Calculated properties

Compound; Space group; Method; Result
KCr3Se3; No. 176; r2SCAN; "volume of the unit cell (Z = 2) 323.0 Å³; volume per atom 23.07 Å³"
Cd3CoFe8O16; No. 115; r2SCAN+U; "volume of the unit cell 325.6 Å³; number of formula units Z 1"
Heusler MnCo2Ge; -; PBEsol; volume of the unit cell (16 atoms) 180.6 Å³
Cs2HgIn2Br6; P-1; r2SCAN+rVV10; volume of the unit cell (Z = 1) 406.9 Å³
Li9Ba2Cu19; No. 164; r2SCAN+rVV10; "volume of the unit cell 516.9 Å³; number of formula units Z 1"
CaBiO2I; No. 63; r2SCAN; "volume of the unit cell 434.6 Å³; number of atoms in the cell 20"
Mg2AgGaTe4; No. 121; TM; "volume of the unit cell (Z = 2) 503.6 Å³; volume per atom 31.48 Å³"
Na4Ti3O8; No. 22; r2SCAN; "volume of the unit cell 660.6 Å³; number of atoms in the cell 60"
SnSi3; No. 59; WC; "volume of the unit cell 189.0 Å³; number of formula units Z 2"
γ-MoC; -; PET-OMAD-S (machine-learned potential); "volume of the unit cell 20.33 Å³; number of formula units Z 1"
CuSbI; R-3m; r2SCAN+rVV10; "volume of the unit cell (hexagonal axes) 532.6 Å³; number of atoms in the cell 18"
TaTiW2; No. 225; rSCAN; volume of the unit cell (16 atoms) 261.5 Å³
K3Cu2HgF9; No. 164; r2SCAN; "volume of the unit cell 217.7 Å³; number of atoms in the cell 15"
ZnSnF6; No. 148; PET-MAD-S 1.6+D3(BJ) (machine-learned potential); "volume of the unit cell (hexagonal axes, Z = 3) 308.5 Å³; volume per atom 12.85 Å³"
MgS; No. 186; PBE; "volume of the unit cell 276.6 Å³; number of formula units Z 6"
CrMnFe14Co6Al2; Pmm2; r2SCAN; "volume of the unit cell (24 atoms) 284.9 Å³; volume per atom 11.87 Å³"